At the MACE-MPA-0 (machine-learned potential) level, FeCo3Ni12 (P4/mmm) shows a shear modulus (Hill average) of 106.8 GPa, a Young's modulus (Hill average) of 275.4 GPa, an elastic constant C11 of 312.1 GPa, an elastic constant C12 of 170.0 GPa, an elastic constant C13 of 171.0 GPa and an elastic constant C33 of 313.7 GPa. According to MACE-MPA-0 (machine-learned potential), ordered SrSbO2Br0.5Cl0.5 (Pm) (1 + 1 superlattice) has a shear modulus (Hill average) of 18.81 GPa, a Young's modulus (Hill average) of 47.93 GPa, a highest zone-centre vibration of the computed cell of 602.8 cm⁻¹, a Poisson's ratio (Hill average) of 0.274, a longitudinal speed of sound in a polycrystal of 3.686 km/s and a transverse speed of sound in a polycrystal of 2.057 km/s. At the PET-OMAD-S+D3(BJ) (machine-learned potential) level, K2MgI4 (Cmmm) shows a shear modulus (Hill average) of 10.68 GPa, a Young's modulus (Hill average) of 25.07 GPa, a Poisson's ratio (Hill average) of 0.174, a longitudinal speed of sound in a polycrystal of 2.784 km/s, a transverse speed of sound in a polycrystal of 1.749 km/s and an elastic Debye temperature of 165.6 K. At the PBEsol level, LuSi2NbO8 (I-4m2) shows a shear modulus (Hill average) of 99.72 GPa, a Young's modulus (Hill average) of 258.9 GPa, an elastic constant C11 of 398.7 GPa, an elastic constant C12 of 63.07 GPa and an elastic constant C13 of 138.6 GPa. According to MACE-MPA-0 (machine-learned potential), NiIrLa (Imma) has a shear modulus (Hill average) of 38.10 GPa, a Young's modulus (Hill average) of 104.5 GPa, a Poisson's ratio (Hill average) of 0.372, a longitudinal speed of sound in a polycrystal of 3.943 km/s, a transverse speed of sound in a polycrystal of 1.781 km/s and an elastic Debye temperature of 228.3 K. At the PET-OMat-S (machine-learned potential) level, PdSr2I (P21/m) shows a shear modulus (Hill average) of 12.17 GPa, a Young's modulus (Hill average) of 31.36 GPa, a Poisson's ratio (Hill average) of 0.288, a longitudinal speed of sound in a polycrystal of 2.882 km/s, a transverse speed of sound in a polycrystal of 1.572 km/s and an elastic Debye temperature of 160.5 K. At the SevenNet-l3i5 (machine-learned potential) level, TiCrCN (P4mm) shows a shear modulus (Hill average) of 113.1 GPa, a Young's modulus (Hill average) of 287.8 GPa, an elastic constant C11 of 425.9 GPa, an elastic constant C12 of 213.3 GPa, an elastic constant C13 of 116.0 GPa and an elastic constant C33 of 256.7 GPa. According to PET-OMat-S (machine-learned potential), Co2SrO3 (Cmmm) has a shear modulus (Hill average) of 58.27 GPa, a Young's modulus (Hill average) of 138.8 GPa, a Poisson's ratio (Hill average) of 0.191, a longitudinal speed of sound in a polycrystal of 5.458 km/s, a transverse speed of sound in a polycrystal of 3.372 km/s and an elastic Debye temperature of 462.9 K.